Calculated properties

| crystal | space group | theory | hole mass in the heaviest direction [mₑ] | holes' distance to the next band at their edge [eV] | holes' least distance to the next band, among the states near their edge [eV] | distance from the holes' edge to the other spin's [eV] |
|---|---|---|---|---|---|---|
| SrBiO₃ | R3 | DFT (r2SCAN) | 32.37 | 1.11 | 0.99 | 0.00 |